First-principles data

BaZrSe3 (space group Pm-3m) by HSEsol+SOC → calculated smallest direct gap 0.893 eV
Ne (space group Im-3m), +1% biaxial strain parallel to (001) by revPBE0 → calculated smallest direct gap 15.78 eV; vs expt.: unstrained Ne (fcc, Fm-3m): band gap 21.7 eV